Computed values

Task: estimate the AM05 result for Li2EuGeS4 (space group I-42m).
Answer: net magnetic moment per formula unit 6.99 μB

Task: estimate the AM05+SOC result for CoNiAl (space group I4mm) (remark: another spin order may be lower).
Answer: total magnetic moment 0.72 μB per formula unit

Q: What does HSEsol give for RbNiBr3 (space group P63/mmc) (remark: not the ground state)?
A: The total magnetic moment is 2.0 μB/formula unit.

Task: estimate the PBE result for La2Mn3Al9 (space group Cmcm) (remark: another spin order may be lower).
Answer: net magnetic moment 7.41 μB per formula unit